DFT results

When Ti2Cr2CN3 (No. 35) is calculated with MACE-MPA-0 (machine-learned potential), the conventional cell volume (16 atoms) is 143.5 Å³ and the volume per atom is 8.969 Å³.
We ran PBE+U on TmEuNi8B2 (P6/mmm) and found that its unit-cell volume (12 atoms) is 150.2 Å³.
We ran r2SCAN on CaCu4Be (No. 187) and found that its volume of the conventional unit cell is 85.08 Å³ and its number of formula units Z is 1.
We ran r2SCAN on Ti7Ru6Os3Sb4 (No. 160) and found that its unit cell volume (hexagonal axes) is 1938 Å³, its number of atoms in the cell is 120 and its volume per atom is 16.15 Å³.
We ran MS2 on In2AlGaP2As2 (No. 42) and found that its unit-cell volume is 772.6 Å³, its number of formula units Z is 4 and its volume per atom is 24.14 Å³.
We ran r2SCAN on B2AsP (No. 115) and found that its cell volume is 50.53 Å³ and its number of formula units Z is 1.
When CaMgF4 (P4/mmm) is calculated with PBE, the volume of the conventional unit cell is 73.79 Å³ and the number of formula units Z is 1.
When Re3Ge7 (No. 63) is calculated with r2SCAN, the unit cell volume is 645.2 Å³, the number of formula units Z is 4 and the volume per atom is 16.13 Å³.
When CaTiPd2 (No. 123) is calculated with MACE-MPA-0 (machine-learned potential), the unit-cell volume (Z = 1) is 75.34 Å³.
We ran PW91 on CuAu-ordered Ga2AsP (P-4m2) and found that its unit cell volume is 88.84 Å³ and its number of formula units Z is 1.
When Co6PtNi (No. 187) is calculated with PBEsol, the unit cell volume is 88.37 Å³ and the number of atoms in the cell is 8.
We ran HSE06 on BaGeN (No. 166) and found that its unit cell volume (hexagonal axes, 18 atoms) is 456.8 Å³.
When CaLaAlO4 (I4mm) is calculated with r2SCAN, the volume of the unit cell (14 atoms) is 169.1 Å³.
We ran r2SCAN+SOC on CdZnSi2Sb3P (No. 1) and found that its unit cell volume is 211.1 Å³ and its number of formula units Z is 1.
We ran r2SCAN on BeCuAlSe3 (No. 8) and found that its unit cell volume (Z = 2) is 241.2 Å³.
We ran PBEsol on Sr2FeTaO6 (No. 123) (remark: doubtful) and found that its unit-cell volume (10 atoms) is 123.3 Å³.
When Ag5Cu3S4 (C2/m) is calculated with r2SCANh, the cell volume V is 476.4 Å³ and the number of atoms in the cell is 24.
We ran vdW-DF3-opt2 on face-centered cubic Ar and found that its conventional cell volume (4 atoms) is 142.9 Å³.
When Sc4BiSb3Se4 (No. 107) is calculated with N12, the unit cell volume is 552.4 Å³ and the number of formula units Z is 2.
When CdScO2 (No. 166) is calculated with r2SCAN, the unit cell volume (hexagonal axes) is 174.1 Å³ and the number of atoms in the cell is 12.
When LuOI (No. 129) is calculated with r2SCANh, the cell volume V is 141.7 Å³, the number of formula units Z is 2 and the volume per atom is 23.61 Å³.
When CsPbI2Cl (Pmn21) is calculated with PET-MAD-S 1.6 (machine-learned potential), the unit-cell volume (20 atoms) is 840.7 Å³ and the volume per atom is 42.03 Å³.
When LaCu9Ag2 (R-3m) is calculated with r2SCAN, the unit-cell volume (hexagonal axes) is 518.8 Å³ and the number of atoms in the cell is 36.
When Sc2Pd5PtSi (No. 8) is calculated with r2SCAN, the conventional cell volume is 296.8 Å³ and the number of atoms in the cell is 18.